Computed values

IrLi4O4 (C2/m); DFT (r2SCAN); magnetic moment 0.00 μB per formula unit